DFT results

crystal & space group & functional & spectral extent of optical hyperbolicity [eV] & mean imaginary part of the interband dielectric function from 800 to 2500 nm \\
\hline
tetragonal intermetallic La12MgAl3 & P4/mmm, #123 & DFT-r2SCAN & 0.00 & 43 \\
Hf2CoAl8 & P4/mmm & DFT-r2SCAN & 0.00 & 33 \\
orthorhombic intermetallic CaIn4 & Imma, #74 & DFT-r2SCAN & 0.00 & 69 \\
orthorhombic intermetallic Mg3AuZn2 & Cmmm, #65 & DFT-r2SCAN & 0.00 & 54 \\
orthorhombic intermetallic Cu8ZnIn2 & Immm, #71 & DFT-r2SCAN & 0.00 & 35 \\
tetragonal intermetallic La3Hf & I4/mmm, #139 & DFT-r2SCAN & 0.00 & 67 \\
orthorhombic intermetallic YSc2Ga4 & Immm, #71 & DFT-r2SCAN & 0.00 & 26 \\
Mg4Pt3Ag & R-3m & DFT-r2SCAN & 0.00 & 43 \\
trigonal intermetallic Ba3Au2 & P-3m1, #164 & DFT-r2SCAN & 0.00 & 27 \\
ScCo2Si2 & I4/mmm & DFT-r2SCAN & 0.00 & 32 \\
orthorhombic intermetallic ZrTa5 & Cmmm, #65 & DFT-r2SCAN & 0.00 & 34 \\
orthorhombic intermetallic Mg2Pt3Al & Cmmm, #65 & DFT-r2SCAN & 0.00 & 23 \\
trigonal intermetallic Lu2Rh3Cd & P-3m1, #164 & DFT-r2SCAN & 0.00 & 36 \\
rhombohedral intermetallic Ca3Ni7Zn2 & R-3m, #166 & DFT-r2SCAN & 0.00 & 49 \\
La5CoAl2 & Pbam & DFT-r2SCAN & 0.00 & 43 \\
TiNi15Ge4 & P4/mmm & DFT-r2SCAN & 0.00 & 59 \\